Simulation summary

With r²SCAN, we obtain for In3Al2P3Sb2 [R3m] ([11-20]–[0001] shear strain: +1.5%) a lowest optical phonon at the zone centre (negative if imaginary) of 30.36 cm⁻¹.
With r2SCAN+rVV10, we obtain for a-Ge26Se50Te24 (remark: a learned potential made the glass; this method failed its lab check; its conductivities tend to be low) a Allen-Feldman thermal conductivity at 300 K of 0.133 W/(m K) and a thermal diffusivity at 300 K of 0.108 mm²/s.
Calculations on YVFe4 [F-43m] with r²SCAN yield a log moment slope with log volume of 0.79 and a hydrostatic bulk modulus of 117 GPa.
With r²SCAN, we obtain for Sc2FeRuIn2 [Amm2] (remark: doubtful: the gap is so narrow that the bands may be inverted) a hole mass (harmonic mean over directions) of 0.344 m_e.
With GGA-PBEsol, we obtain for Al6As5Sb [P-4m2] (at 3 GPa) a lowest optical phonon at the zone centre (negative if imaginary) of 50.08 cm⁻¹, a mean lattice thermal conductivity at 300 K of 29.82 W/(m K), a lattice thermal conductivity across the c axis at 300 K of 33.68 W/(m K), a lattice thermal conductivity along the c axis at 300 K of 22.10 W/(m K) and a mean lattice thermal conductivity at 300 K with a single isotope of each element of 29.99 W/(m K).
With r²SCAN, we obtain for Ba3Al4 [Immm] an electrons per atom (filled shells, Ba 5p) of 6.0, a band centre from the Fermi level (filled shells, Ba 5p) of -13.93 eV, an electrons per atom (filled shells, Al 3p) of 2.7 and a band centre from the Fermi level (filled shells, Al 3p) of -1.44 eV.
With r²SCAN, we obtain for amorphous 52.9TiO2-17.6Ta2O5-29.4ZrO2 (mol%) (remark: a learned potential made the glass) a static dielectric constant of 23.1.
Calculations on Ca4Se3S [P4/mmm] with r2SCAN+rVV10 yield a mean Bader basin volume (Ca) of 13.6 Å³, a mean Bader basin volume (Se) of 37.1 Å³ and a mean Bader basin volume (S) of 34.6 Å³.
Calculations on LiCoP2O7 [P21] with r2SCAN+U shifted to the HSE06 gap yield a refractive index at 589 nm (at 43° from c) of 1.78, a refractive index at 589 nm (along b) of 1.90 and a refractive index at 589 nm (at 25° from a) of 1.97.
With a dielectric-dependent hybrid+SOC, we obtain for a KNbO3/LaScO3 heterostructure, pseudomorphic on LaScO3(001) a hole barrier from the first layer into the second of 0.278 eV, a theoretical first layer's gap of 2.785 eV and a theoretical second layer's gap of 6.168 eV.
With r²SCAN, we obtain for Li2AgSn [Fm-3m] (remark: metallic, and in good metals electrons carry most of the heat) a bulk over shear modulus of 2.43, a longitudinal sound speed of 3.48 km/s, a transverse sound speed of 1.79 km/s, a mean sound speed of 2.01 km/s, a Debye temperature of 232 K and a minimum lattice thermal conductivity of 0.59 W/(m K).
With r2SCAN+rVV10, we obtain for schmitterite (uranyl tellurite) a field gradient Vzz (U) of 88.2 ×10²¹ V/m², a field gradient's asymmetry (U) of 0.22, a field gradient Vzz (Te) of -47.0 ×10²¹ V/m² and a field gradient's asymmetry (Te) of 0.21.
With r²SCAN, we obtain for the NiUSe3 (010) surface [Pnma] (half a plane of Ni termination above Se) a work function of 5.27 eV.
Calculations on Cu2VO4(OH) [P212121] with r2SCAN+U yield an electrons per atom (filled shells, Cu 3d) of 9.2, a band centre from the valence band top (filled shells, Cu 3d) of -3.37 eV, an electrons per atom (filled shells, V 3d) of 2.9, a band centre from the valence band top (filled shells, V 3d) of -3.40 eV, an electrons per atom (filled shells, O 2p) of 5.0 and a band centre from the valence band top (filled shells, O 2p) of -2.95 eV.
Calculations on La3RuC3 [Cmcm] with r²SCAN yield a plasma frequency of 1.96 eV, a rms Fermi velocity of 2.23 ×10⁵ m/s, a resistivity times mean free path of 30.7 ×10⁻¹⁶ Ω m², a lowest plasma frequency of 1.36 eV, a highest plasma frequency of 2.45 eV and a resistivity times mean free path along best axis of 20.7 ×10⁻¹⁶ Ω m².
With HSE06+SOC, we obtain for p-type carriers in Cu4Al [P213] a Seebeck coefficient at 600 K (doping 1e+18 per cm³) of 3 μV/K, a Seebeck coefficient at 600 K (doping 1e+19 per cm³) of 3 μV/K, a Seebeck coefficient at 600 K (doping 1e+20 per cm³) of 3 μV/K and a Seebeck coefficient at 600 K (doping 1e+21 per cm³) of 3 μV/K.